DFT results

Within r2SCAN, Sc3Rh2In3 [P-62m] is found to have a mean atomic volume of 19.7 Å³/atom.
the silver zinc gold fluoride Ag2ZnAuF6 [P-1, no. 2] was studied in r2SCAN shifted to the HSE06 gap, where its calculated absorption onset energy minus bandgap equals 0.22 eV, its direct-transition absorption onset at α = 10 × 10⁴ cm⁻¹ equals 2.51 eV, its α_dir(589 nm) equals 0.00 per μm and its photovoltaic efficiency limit of a 0.5 μm film from direct optical transitions equals 12.5 %.
the bismuth iron oxide Bi25FeO39 [P1, no. 1] was studied in r2SCAN+U (remark: the magnetic order is undecided), where its highest magnetic moment on any atom equals 3.76 μB, its saturation magnetisation μ_0M_s equals 0.05 T and its energy gain of the FM state over the most stable alternative spin configuration equals 0.0 meV per magnetic atom.
C9H10O4 [P2_1, no. 4] was studied in HSE06, where its calculated smallest valence-to-conduction band separation at the same k-point equals 4.76 eV and its calculated E_gap with SO coupling equals 4.76 eV.
Within PBEsol, InGaSSe2 [Cc, no. 9] (-1.5% biaxial strain in the (010) plane) (remark: without LO-TO splitting) is found to have a highest-frequency Γ mode without LO–TO splitting of 371 cm^-1.
YGeTe3 [C2/m, no. 12] was studied in r2SCAN+rVV10, where its energy cost of exfoliation per unit area (ΔE_exf) equals 21.4 meV/Å² and its exfoliation energy without dispersion correction equals 7.03 meV/Å².
Ra incorporated on the Rb sublattice (Ra_Rb) in rubidium thallium sulfide RbTlS [R3m, no. 160] (1 in 12) was studied in r2SCAN+D3(BJ), where its total spin moment per cell equals 1 μB and its highest spin moment of any atom equals 0.093 μB.
Within HSE06, the calcium silver zinc phosphide Ca3Ag2Zn2P4 [P-3m1, no. 164] is found to have a calculated bandgap energy of 0.09 eV.
Within r2SCAN+rVV10 shifted to the HSE06 gap, the barium lanthanum selenide Ba2La2Se5 [Cmce, no. 64] is found to have a calculated absorption onset energy minus bandgap of 0.09 eV, a direct-transition absorption onset at α = 10 × 10⁴ cm⁻¹ of 3.28 eV, an α_dir(589 nm) of 0.00 per μm and a photovoltaic efficiency limit of a 0.5 μm film from direct optical transitions of 14.7 %.
MnHPO3 [P2_1/c, no. 14] was studied in r2SCAN+U, where its number of electrons in occupied 2p states per O atom equals 5.1 and its occupied O 2p band center relative to the valence band maximum equals -3.97 eV.
Within SevenNet-l3i5 (machine-learned potential), TaGa2Al [I-4m2] is found to have a lowest optical phonon frequency at Γ (imaginary shown as negative) of 108.6 cm^-1.
Within r2SCAN, Mg3Ni2Si4 [C2/m] is found to have an absorption cross section per particle volume (C_abs/V) for a small sphere immersed in water, 400 to 700 nm of 12 μm²/μm³ and an absorption cross section per particle volume (C_abs/V) for a small sphere immersed in water, 700 to 1350 nm of 6.6 μm²/μm³.